Within PET-OMAD-S (machine-learned potential), rock-salt HfN (space group Fm-3m) (at 3 GPa) is found to have a mean linear expansion coefficient α at 300 K of 5.663 ppm/K, a Grüneisen constant γ at 300 K of 1.560, a constant-pressure heat capacity at 300 K of 39.22 J/(mol K) and a S_298.15 of 44.12 J/(mol K). In the lab, HfN (Fm-3m) at ambient pressure shows a heat capacity of 39.4 J/(mol K) (298.15 K). In the lab, HfN (cubic B1, Fm-3m) at ambient pressure shows a linear thermal expansion coefficient of 6.9 10⁻⁶/K (273 to 1273 K). In the lab, HfN (cubic, Fm-3m) at ambient pressure shows a standard entropy of 45.2 J/(mol K) (298 K).

Within PET-OMAD-S (machine-learned potential), KLaS$_2$ (potassium lanthanum sulfide) (space group R-3m, No. 166) is found to have a mean linear expansion coefficient α at 300 K of 11.86 ppm/K, a Grüneisen constant γ at 300 K of 0.923, a constant-pressure heat capacity at 300 K of 96.56 J/(mol K) and a S_298.15 of 149.60 J/(mol K).

Within DFT-PBEsol, K (space group Im-3m, No. 229) (remark: doubtful) is found to have a mean linear expansion coefficient α at 300 K of 63.56 ppm/K, a Grüneisen constant γ at 300 K of 1.194, a constant-pressure heat capacity at 300 K of 27.07 J/(mol K) and a S_298.15 of 62.33 J/(mol K). In experiments on K (Im-3m), the linear thermal expansion coefficient is 83 10⁻⁶/K, the Grüneisen parameter is 1.34 (293 K, from expansion), the heat capacity is 29 J/(mol K) (273 K) and the standard entropy is 64.18 J/(mol K) (298.15 K).

Within DFT-PBEsol, Ga4SbAs3 (space group P-43m) is found to have a mean linear expansion coefficient α at 300 K of 6.392 ppm/K, a Grüneisen constant γ at 300 K of 0.759, a constant-pressure heat capacity at 300 K of 188.24 J/(mol K) and a S_298.15 of 277.12 J/(mol K).